Crystal  Symmetry  System  Method  Remark  Result
SrLu₂O₄ (strontium lutetium oxide)  #63  -  r2SCAN meta-GGA  -  net moment 0.0 μB per atom
AlCaSiH  #156  -  r²SCAN + SOC  The undoped crystal's own electrons and holes change the coefficient by 10 μV/K or more up to 10¹⁸ per cm³ at 600 K and up to 10¹⁹ at 900 K, and the second set's often at heavier doping and lower temperature too. Those values, of which some even have their sign reversed, hang on the gap, and on giving electrons and holes the same relaxation time. r2SCAN usually makes a gap too narrow. HSE06 gives these bands a gap of 0.89 eV  undoped Seebeck coefficient with scattering by density of states (600 K) 308 μV/K; undoped Seebeck coefficient with scattering by density of states (900 K) 165 μV/K
AlW₃V₃  #2  -  r2SCAN meta-GGA  -  states at Fermi level with spin-orbit coupling 0.84 per eV per atom; cohesive energy with spin-orbit coupling 5.81 eV/atom
PdTe₂Se₂  #12  -  r²SCAN+rVV10  -  electrons per atom (filled shells, Pd 4d) 9.1; band centre from the Fermi level (filled shells, Pd 4d) -3.91 eV; electrons per atom (filled shells, Te 5s) 1.9; band centre from the Fermi level (filled shells, Te 5s) -11.66 eV; electrons per atom (filled shells, Te 5p) 3.8; band centre from the Fermi level (filled shells, Te 5p) -3.56 eV
Au₂FeLa₅  #55  -  r2SCAN meta-GGA  -  net moment 0.0 μB per atom
Al₂GeO₆H₂  #15  -  r2SCAN meta-GGA  -  mean on site force constant (Al) 339 N/m; mean on site force constant (Ge) 569 N/m; mean on site force constant (O) 356 N/m; mean on site force constant (H) 279 N/m
CoZrSi (100)  #62  a half layer of Zr termination above Co  r2SCAN meta-GGA  -  work function 2.7 eV
V₂Mn₂BaO₈  #142  -  r²SCAN+U  -  nearest neighbours (V–O) 1.70 Å; nearest neighbours (Mn–O) 2.13 Å; nearest neighbours (Ba–O) 2.78 Å